{"compound": "Ag2CdSiS4", "space_group": "Pmn21", "method": "DFT-r2SCAN", "unit-cell volume (16 atoms) [Å³]": 355.8}
{"compound": "Na3Nd(BO3)2", "space_group": "P2_1/c, monoclinic", "method": "DFT-r2SCAN", "unit-cell volume [Å³]": 588.0, "number of atoms in the cell": 48, "volume per atom [Å³]": 12.25}
{"compound": "Bi3RuFe2O9", "space_group": "P-3m1, trigonal", "method": "SevenNet-l3i5 (machine-learned potential)", "unit-cell volume [Å³]": 191.8, "number of formula units Z": 1, "volume per atom [Å³]": 12.79}
{"compound": "C40 chromium disilicide", "method": "DFT-PBEsol", "unit-cell volume (Z = 3) [Å³]": 104.3, "volume per atom [Å³]": 11.59}